When tetragonal MoMn₂O₅ in #141 is calculated with HSE06, the mean altermagnetic splitting in HSE06 is 0.045 eV.

We ran HSE06 on orthorhombic V₂SiO₅ in #70 and found that its mean altermagnetic splitting in HSE06 is 0.048 eV.

We ran a study of an altermagnet's splitting in HSE06 (with r2SCAN+U's k-mesh correction) on Fe2TiO5 in Cc (remark: from a coarse k-mesh) and found that its mean altermagnetic splitting in HSE06 is 0.059 eV.

When tetragonal Ni₅Cu₂O₈ in #128 is calculated with HSE06, the mean altermagnetic splitting in HSE06 is 0.020 eV.

We ran HSE06 on monoclinic V₂Fe₃CoO₁₀ in #5 and found that its mean altermagnetic splitting in HSE06 is 0.246 eV.